Sc7As2Te2 (space group Imm2, No. 44) by DFT-r2SCAN → unscreened plasma energy of the conduction electrons 1.40 eV, minimum unscreened plasma energy over polarizations 1.13 eV, first (lowest) plasmon energy 16.42 eV, total solar absorptance of an opaque surface 55 %, fraction of daylight transmitted by a 10-nm-thick film 43 %, width of the photon-energy range with hyperbolic dispersion 0.00 eV
SrHgGeSe4 (space group Ama2, No. 40) by r2SCAN+rVV10 and r2SCAN → ν of the strongest IR band 297 cm-1, intensity of the strongest IR band 127 km/mol, total intensity of the IR-active modes 1248 km/mol, highest LO frequency of the IR-active modes 306 cm-1
Sr3YbRhO6 (space group R-3c, No. 167), 300 K by DFT-r2SCAN → phonon frequency below which 50% of the heat is carried for a grain size of 100 nm 79 cm-1, phonon frequency below which 90% of the heat is carried for a grain size of 100 nm 191 cm-1
2H-NbSe2, shear strain of +1.5% between the [1-100] and [0001] directions by r2SCAN+D3(BJ) → wavenumber of the lowest-lying optical phonon at the Brillouin zone centre (negative if imaginary) 18.61 cm-1
CsTl2Bi (space group Pmmn, No. 59) by r2SCAN+rVV10 → N(EF) 0.070 per eV per atom
RbAg3S2 (space group C2/m, No. 12), point defect N_S, 4i site at (0.48, 0, 0.77), under the growth conditions most favorable for the defect by r2SCAN with HSE06 band edges → midgap formation energy 4.33 eV
Cs2HgS2 (space group I4/mmm, No. 139) by vdW-DF3-opt1 → calculated Eg 2.0 eV
Fe2Pd2Ni3Pt3 (space group P1, No. 1) by r2SCAN-L → magnetization M 1.0 μB per atom
Cd4ZnS5 (space group R3m, No. 160), point defect F_S, under growth conditions most conducive to the defect, on the 3a site at (0, 0, 0.65) by r2SCAN with HSE06 band edges (remark: further charges may be stable) → formation energy in the +1 charge state with the Fermi level at the valence band maximum -0.73 eV, formation energy in the -1 charge state with the Fermi level at the valence band maximum 3.28 eV
BaMg2AuGe (space group I4mm, No. 107) by DFT-r2SCAN → average Bader charge of Ba 1.25 e, average Bader charge of Mg 1.46 e, average Bader charge of Au -2.06 e, average Bader charge of Ge -2.10 e
amorphous Sn56Ga23In21 oxide by r2SCAN with HSE06's shift (remark: a learned potential made the glass) → calculated band gap energy by the Tauc method 2.36 eV, refractive index at a wavelength of 633 nm 2.034
amorphous Zr57Ta27Si10Nb6 oxide by r2SCAN+rVV10 (remark: a learned potential made the glass; this method failed its lab check; its conductivities tend to be low) → κAF(600 K) 0.986 W/m-K